Simulation summary

hexagonal Pa2ZnAl3 in P6_3/mmc by r²SCAN -> interband ε2 (3 eV) 16, interband ε2 (5 eV) 10
AgAuSn2Se4 in Fmm2 by r2SCAN+rVV10 -> interband ε2 (3 eV) 7.3, interband ε2 (5 eV) 8.0